Calculated properties

r2SCAN gives Sc6C2Sb3 [I4/mmm] an energy above hull of 34 meV/atom, a cohesive energy of 5.19 eV/atom, a states at Fermi level of 0.36 per eV per atom, an unenhanced Sommerfeld coefficient of 9.2 mJ/(mol K²), a density of 4.75 g/cm³ and a formation energy with spin-orbit coupling of -0.918 eV/atom.